NaBeB3O6 (Pna21), holes by r2SCAN with spin–orbit coupling (remark: The holes are so heavy that they may hop rather than move in bands, which the calculation assumes) -> Seebeck coefficient at 900 K and a carrier concentration of 1e+18 cm⁻³ 855 uV/K, Seebeck coefficient at 900 K and a carrier concentration of 1e+19 cm⁻³ 656 uV/K, Seebeck coefficient at 900 K and a carrier concentration of 1e+20 cm⁻³ 458 uV/K, Seebeck coefficient at 900 K and a carrier concentration of 1e+21 cm⁻³ 259 uV/K
strontium boride (SrB₆) (Pm3̄m), hole carriers by HSE06 with spin–orbit coupling -> Seebeck coefficient at 900 K and a carrier concentration of 1e+18 cm⁻³ 12 uV/K, Seebeck coefficient at 900 K and a carrier concentration of 1e+19 cm⁻³ 224 uV/K, Seebeck coefficient at 900 K and a carrier concentration of 1e+20 cm⁻³ 251 uV/K, Seebeck coefficient at 900 K and a carrier concentration of 1e+21 cm⁻³ 103 uV/K
calcium pentafluoroaluminate (CaAlF₅) (P2₁/c), hole carriers by r2SCAN with spin–orbit coupling (remark: The holes are so heavy that they may hop rather than move in bands, which the calculation assumes) -> Seebeck coefficient at 900 K and a carrier concentration of 1e+18 cm⁻³ 861 uV/K, Seebeck coefficient at 900 K and a carrier concentration of 1e+19 cm⁻³ 663 uV/K, Seebeck coefficient at 900 K and a carrier concentration of 1e+20 cm⁻³ 464 uV/K, Seebeck coefficient at 900 K and a carrier concentration of 1e+21 cm⁻³ 264 uV/K
(pentafluorophenyl)silver(I) (AgC₆F₅) (Cmcm), electrons in the conduction band by HSE06 with spin–orbit coupling -> Seebeck coefficient at 900 K and a carrier concentration of 1e+18 cm⁻³ -782 uV/K, Seebeck coefficient at 900 K and a carrier concentration of 1e+19 cm⁻³ -584 uV/K, Seebeck coefficient at 900 K and a carrier concentration of 1e+20 cm⁻³ -385 uV/K, Seebeck coefficient at 900 K and a carrier concentration of 1e+21 cm⁻³ -185 uV/K